First-principles data

1. Cu2O2Sr in I41/amd, #141, temperature: 300: DFT-HSE06 lattice thermal conductivity in its best direction at 300 K by the Boltzmann equation in HSE06 2.44 W/(m K), mean lattice thermal conductivity with one isotope of each element at 300 K by the Boltzmann equation in HSE06 2.29 W/(m K), share of the heat-carrying phonons' scattering that is by four-phonon collisions at 300 K by the Boltzmann equation in HSE06 20.5 %, free path beyond which half of the heat is carried at 300 K by the Boltzmann equation in HSE06 10.9 nm, lattice thermal conductivity along a at 300 K by the Boltzmann equation in HSE06 2.20 W/(m K), lattice thermal conductivity along b at 300 K by the Boltzmann equation in HSE06 2.20 W/(m K)
2. BaPt2S3 in P41212, #92, temperature: 300: DFT-HSE06 lattice thermal conductivity in its best direction at 300 K by the Boltzmann equation in HSE06 1.29 W/(m K), mean lattice thermal conductivity with one isotope of each element at 300 K by the Boltzmann equation in HSE06 1.25 W/(m K), share of the heat-carrying phonons' scattering that is by four-phonon collisions at 300 K by the Boltzmann equation in HSE06 14.1 %, free path beyond which half of the heat is carried at 300 K by the Boltzmann equation in HSE06 4.2 nm, lattice thermal conductivity along a at 300 K by the Boltzmann equation in HSE06 1.29 W/(m K), lattice thermal conductivity along b at 300 K by the Boltzmann equation in HSE06 1.29 W/(m K)
3. PdPt4S5 in P42/mmc, #131, temperature: 300: DFT-HSE06 lattice thermal conductivity in its best direction at 300 K by the Boltzmann equation in HSE06 66.74 W/(m K), mean lattice thermal conductivity with one isotope of each element at 300 K by the Boltzmann equation in HSE06 60.04 W/(m K), share of the heat-carrying phonons' scattering that is by four-phonon collisions at 300 K by the Boltzmann equation in HSE06 7.0 %, free path beyond which half of the heat is carried at 300 K by the Boltzmann equation in HSE06 174.6 nm, lattice thermal conductivity along a at 300 K by the Boltzmann equation in HSE06 66.74 W/(m K), lattice thermal conductivity along b at 300 K by the Boltzmann equation in HSE06 66.74 W/(m K)
4. Na3Au5S4 in Ccc2, temperature: 300: DFT-HSE06 lattice thermal conductivity in its best direction at 300 K by the Boltzmann equation in HSE06 0.89 W/(m K), mean lattice thermal conductivity with one isotope of each element at 300 K by the Boltzmann equation in HSE06 0.73 W/(m K), share of the heat-carrying phonons' scattering that is by four-phonon collisions at 300 K by the Boltzmann equation in HSE06 15.0 %, free path beyond which half of the heat is carried at 300 K by the Boltzmann equation in HSE06 21.8 nm, lattice thermal conductivity along a at 300 K by the Boltzmann equation in HSE06 0.80 W/(m K), lattice thermal conductivity along b at 300 K by the Boltzmann equation in HSE06 0.89 W/(m K)
5. ZnCrO4 (zinc chromate) in Cmcm, #63, temperature: 300: DFT-HSE06 lattice thermal conductivity in its best direction at 300 K by the Boltzmann equation in HSE06 4.30 W/(m K), mean lattice thermal conductivity with one isotope of each element at 300 K by the Boltzmann equation in HSE06 3.17 W/(m K), share of the heat-carrying phonons' scattering that is by four-phonon collisions at 300 K by the Boltzmann equation in HSE06 9.8 %, free path beyond which half of the heat is carried at 300 K by the Boltzmann equation in HSE06 10.1 nm, lattice thermal conductivity along a at 300 K by the Boltzmann equation in HSE06 4.30 W/(m K), lattice thermal conductivity along b at 300 K by the Boltzmann equation in HSE06 2.81 W/(m K)
6. PaBO4 in I41/amd, temperature: 300: DFT-HSE06 lattice thermal conductivity in its best direction at 300 K by the Boltzmann equation in HSE06 15.12 W/(m K), mean lattice thermal conductivity with one isotope of each element at 300 K by the Boltzmann equation in HSE06 12.24 W/(m K), share of the heat-carrying phonons' scattering that is by four-phonon collisions at 300 K by the Boltzmann equation in HSE06 4.3 %, free path beyond which half of the heat is carried at 300 K by the Boltzmann equation in HSE06 37.3 nm, lattice thermal conductivity along a at 300 K by the Boltzmann equation in HSE06 10.73 W/(m K), lattice thermal conductivity along b at 300 K by the Boltzmann equation in HSE06 10.73 W/(m K)
7. Li5NbO5 in C2/m, #12: DFT-HSE06 lattice thermal conductivity in its best direction at 300 K by the Boltzmann equation in HSE06 5.36 W/(m K)
8. Au2BaGeSe4 in I222, #23, temperature: 300: DFT-HSE06 lattice thermal conductivity in its best direction at 300 K by the Boltzmann equation in HSE06 0.90 W/(m K), mean lattice thermal conductivity with one isotope of each element at 300 K by the Boltzmann equation in HSE06 0.59 W/(m K), share of the heat-carrying phonons' scattering that is by four-phonon collisions at 300 K by the Boltzmann equation in HSE06 20.6 %, free path beyond which half of the heat is carried at 300 K by the Boltzmann equation in HSE06 7.0 nm, lattice thermal conductivity along a at 300 K by the Boltzmann equation in HSE06 0.90 W/(m K), lattice thermal conductivity along b at 300 K by the Boltzmann equation in HSE06 0.24 W/(m K)